Simulation summary

According to DFT-r2SCAN, CoPdPt4 (P4/mmm) has a unit cell volume of 87.50 Å³ and a number of atoms in the cell of 6.
At the DFT-r2SCAN level, O8PuUY2 (Pmmm) shows a unit cell volume (12 atoms) of 151.6 Å³.
At the r²SCAN+rVV10 level, CsO6UV (P21/c) shows a unit cell volume (36 atoms) of 615.2 Å³ and a volume per atom of 17.09 Å³.
At the SevenNet-0 (machine-learned potential) level, GeMn2Ni4Si (P4/mmm) shows a unit cell volume (8 atoms) of 93.63 Å³.
At the SOGGA level, GeSn (Pmma) shows a unit cell volume of 112.9 Å³ and a number of formula units Z of 2.
At the DFT (LDA) level, ReS4Sn (P-6m2) shows a unit cell volume (6 atoms) of 113.7 Å³.
According to r²SCAN-L, AgK2S4V (Fddd) has a unit cell volume (64 atoms) of 1664 Å³.
According to DFT-PBEsol, BiNSr3 (Pm-3m) has a unit cell volume of 138.9 Å³ and a number of formula units Z of 1.
At the AM05 level, ScAlN2 (R-3m) shows a unit cell volume (hexagonal axes, 12 atoms) of 116.9 Å³ and a volume per atom of 9.745 Å³.
According to r²SCAN+rVV10, HfZrIr2As2 (P-4m2) has a unit cell volume of 113.1 Å³, a number of formula units Z of 1 and a volume per atom of 18.84 Å³.
At the DFT-r2SCAN level, SbSi3TiZr (Cmcm) shows a unit cell volume (Z = 4) of 411.8 Å³.
At the DFT-PBEsol level, Au2Co2GaSb (P-6m2) shows a unit cell volume (Z = 1) of 89.53 Å³.
At the optB86b-vdW level, rucklidgeite (Bi2PbTe4) shows a unit cell volume (hexagonal axes, 21 atoms) of 720.9 Å³.
According to DFT-r2SCAN, As4Cd2GePb (I-4) has a unit cell volume of 442.0 Å³ and a number of formula units Z of 2.
According to r²SCANh, α-O8P2Sr3 has a unit cell volume (hexagonal axes) of 495.7 Å³ and a number of atoms in the cell of 39.
At the r²SCAN+D4 level, I3Nb (C2/m) shows a unit cell volume of 570.6 Å³, a number of formula units Z of 4 and a volume per atom of 35.66 Å³.